At the r²SCAN level, Cu1 La1 Mg1 (space group C2/m, monoclinic) shows a bulk modulus of 46 GPa.

At the r²SCAN level, Mn2 Mo1 P4 W1 (space group P-6m2, hexagonal) shows an elastic constant (C11) of 248 GPa, an elastic constant (C12) of 53.6 GPa, an elastic constant (C13) of 113 GPa, an elastic constant (C33) of 325 GPa and an elastic constant (C44) of 169 GPa.